Simulation summary

## ZnAgHf4 (P4/mmm, no. 123)
DFT-r2SCAN results
reflectance (450 nm): 55 %
reflectance (550 nm): 50 %
reflectance (633 nm): 53 %
reflectance (650 nm): 54 %

## InCa2N (R-3m, no. 166)
DFT-r2SCAN results
reflectance (450 nm): 44 %
reflectance (550 nm): 55 %
reflectance (633 nm): 61 %
reflectance (650 nm): 61 %